Simulation summary

According to r2SCAN+rVV10, B4 Nb3 (Immm) has a unit cell volume (14 atoms) of 145.8 Å³ and a volume per atom of 10.41 Å³.

At the PBE level, Mg1 O3 Zn2 (Imm2) shows a unit cell volume (12 atoms) of 147.2 Å³ and a volume per atom of 12.27 Å³.

At the MACE-MPA-0+D3(BJ) (machine-learned potential) level, InTe (Cm) shows a unit cell volume (Z = 4) of 281.8 Å³.

According to r2SCAN+rVV10, Al1 Cu1 Ga4 Te8 (P4̄2m) has a unit cell volume (14 atoms) of 417.1 Å³.

According to optB86b-vdW, S3 Sb1 Tl1 (Cmc2₁) has a unit cell volume of 485.4 Å³ and a number of formula units Z of 4.

According to GFN1-xTB (tight binding), Al2 Ga2 In1 P5 (I4̄m2) has a unit cell volume of 453.0 Å³, a number of formula units Z of 2 and a volume per atom of 22.65 Å³.

At the r2SCAN+U level, cobalt manganite (I4₁/amd) shows a unit cell volume of 305.2 Å³ and a number of atoms in the cell of 28.

At the r2SCAN+rVV10 level, Ac1 Cs4 La3 Te8 (R3̄m) shows a unit cell volume (hexagonal axes) of 2091 Å³ and a number of atoms in the cell of 48.

At the RPBE level, ordered Hf₀.₅Ti₀.₅O₂ (Pnc2) shows a unit cell volume (12 atoms) of 141.7 Å³.

According to r2SCAN, Li2 Mg1 S2 (P3̄m1) has a unit cell volume of 80.40 Å³ and a number of formula units Z of 1.

According to PBEsol, Ba2 Cu1 Hg1 (R3m) has a unit cell volume (hexagonal axes, Z = 3) of 457.5 Å³.

At the PBEsol level, Cs1 F6 Rb2 Rh1 (Fm3̄m) shows a unit cell volume of 816.2 Å³ and a number of atoms in the cell of 40.

At the PET-OMAD-S (machine-learned potential) level, Ga10 Pd1 Sr2 (I4/mmm) shows a unit cell volume (26 atoms) of 510.9 Å³.

At the LDA level, NiAs-type PtSn (P6₃/mmc) shows a unit cell volume of 78.04 Å³ and a number of formula units Z of 2.

At the PET-OMAD-S (machine-learned potential) level, Ag2 Ge1 S1 Te2 (Cmc2₁) shows a unit cell volume of 645.6 Å³ and a number of atoms in the cell of 24.

At the r2SCAN level, Al2 Cu3 Hf2 Ni1 (P3m1) shows a unit cell volume (Z = 1) of 118.1 Å³ and a volume per atom of 14.76 Å³.